r2SCAN+rVV10 shifted to the HSE06 gap run on AgTeS (space group P1) finished: calculated absorption onset relative to the band gap = 0.23 eV, photon energy hν at the 10 per micron onset of direct absorption = 1.57 eV, α at 589 nm (direct transitions only) = 50 per μm, η_max of an ideal 0.5 μm thick solar cell (direct transitions only) = 21.2 %
r2SCAN+rVV10 with HSE06 band edges run on Ga₂AsP(100) [zincblende (110)] deposited on hexagonal BN(0001) finished: Ev(Ga₂AsP) - Ev(BN) = 1.53 eV, Ec(Ga₂AsP) - Ec(BN) = -2.23 eV